VMoO2 [Pc] | r²SCAN+U | bulk modulus B_0 153 GPa
CaAg4ZnIn2 [R-3m] | r2SCAN | width of the energy range where the principal components of Re ε differ in sign 0.00 eV | average interband ε₂ between 800 and 2500 nm 33
Mg3GeS2Se2 [Cmmm] | LDA | direction-averaged hole mass m_h (harmonic mean) 0.457 m₀
VNb3C2N2 [P3m1] | SevenNet-0 (machine-learned potential) (remark: without LO-TO splitting) | highest-frequency Γ mode without LO–TO splitting 694 cm⁻¹
TaVP [P-62m] | r2SCAN | wavelength of the dip in R(λ) 460 nm | reflectance at the local minimum of the reflection spectrum 56 %
C20H8F6O6 [P-1] | r²SCAN+rVV10 shifted to the HSE06 gap | refractive index n (λ → ∞) 1.72 | electronic part of the relative permittivity (ε_el) 2.96 | RI at 589 nm 1.76 | static electronic birefringence 0.488 | double refraction for 589 nm light 0.549 | Abbe number 24
Ca2AgIn [Pmma] | r2SCAN | unscreened Drude plasma energy 5.43 eV | smallest eigenvalue of the unscreened plasma frequency tensor 5.23 eV | lowest bulk plasmon energy 10.58 eV | plasmonic FOM (−Re ε/Im ε) at 633 nm 0.86 | opaque-surface solar absorptance α_sol 32 % | luminous transmittance T_lum for a 10 nm thin film 44 %
RuPdGe2 [P4/mmm] | PBEsol | stiffness matrix element C13 160.8 GPa | stiffness matrix element C33 204.9 GPa | stiffness matrix element C44 38.84 GPa | Drude plasma energy ħω_p averaged over directions 5.474 eV | ω_p (basal plane) 5.457 eV | ħω_p,c 5.508 eV
amorphous Sn75Ga13Zn12 oxide | r²SCAN+rVV10 (remark: a learned potential made the glass) | electronic dielectric constant 4.25 | ε_s 14.4
a-Al17.2Si12.7La7.5O62.5 | r2SCAN (remark: a learned potential made the glass) | ΔE_f -3.194 eV per atom
Ag3FeF8 (100) surface [P1], Ag termination above F, from the bulk band edges | HSE06 | E_vac − E_CBM 7.25 eV
Ca2Ge3O8 [C2/m] | PBEsol (remark: doubtful) | direction-averaged hole mass m_h (harmonic mean) 2.416 m₀